Calculated properties

luzonite Al₀.₂₅Ga₀.₇₅As (#215)
functional: GGA-PBE
unit cell volume: 189.5 Å³
number of atoms in the cell: 8
volume per atom: 23.69 Å³

tetragonal VCr₂Co₅ (#139)
functional: SevenNet-0 (machine-learned potential)
unit cell volume: 177.5 Å³
number of formula units Z: 2

tetragonal Mo₁₀Re₃Al (#123)
functional: r²SCAN
unit cell volume: 214.5 Å³
number of formula units Z: 1
volume per atom: 15.32 Å³

Cs3OI (Pm-3m)
functional: r²SCAN
unit cell volume: 202.3 Å³
number of atoms in the cell: 5

orthorhombic P₃N₃Cl₃F₃ (#36)
functional: r²SCAN+rVV10
unit cell volume (48 atoms): 857.3 Å³
volume per atom: 17.86 Å³

CaLa2Ni2 (P2/m)
functional: r²SCAN
unit cell volume (5 atoms): 133.5 Å³

orthorhombic CuSb₂ (#58)
functional: r²SCAN
unit cell volume (6 atoms): 138.7 Å³

TiOCl2 (Imm2)
functional: r²SCAN+rVV10
unit cell volume (8 atoms): 154.4 Å³